First-principles data

Cd2 Ir3 Zr2 (R-3m) / mBEEF / theoretical band gap: 0.00 eV
MgCd2Be2Te5 (I-4m2), +1.12% shear strain between [001] and [110] / mBEEF / theoretical band gap: 2.16 eV
Cd1 Sn5 Te6 (C2/m) / HSE / theoretical band gap: 0.00 eV
Hf2 In1 Sc4 Tl1 (P4/mmm), +1.5% biaxial strain in the (001) plane / HSE12s / theoretical band gap: 0.00 eV
Ge1 Ru4 Si1 (P4/mmm), on the lattice of Pt4GeSi / HSE / theoretical band gap: 0.00 eV
Rb3NaHg2H8 (P-3m1) / r²SCAN / theoretical band gap: 3.55 eV
BiSe2 (C2/m) / HSE06+D3 / theoretical band gap: 1.12 eV
Ag1 Cs1 Se1 (P4/nmm) / HSE / theoretical band gap: 1.68 eV
I-Cu2MoS4 (I-42m) / r²SCAN+rVV10 / theoretical band gap: 1.21 eV
Au3 K2 (Immm) / r²SCAN / theoretical band gap: 0.00 eV
Li1 Mg1 Rb1 S2 (I-4m2), on the lattice of CsLiMgS2 / HSE / theoretical band gap: 4.00 eV
TlLiMg3O4 (Cm) / HSE / theoretical band gap: 3.87 eV
Mo1 Re1 S3 Te1 (Pm) / vdW-DF2 / theoretical band gap: 0.00 eV
Ta2WCo (Fm-3m) / PBEsol+DMFT / theoretical band gap: 0.00 eV
In3 N2 (R-3m) / HSE06+D3(BJ) / theoretical band gap: 0.00 eV
O6 Pb1 Sn1 Ti2 (Fm-3m) / GGA-PBEsol / theoretical band gap: 1.23 eV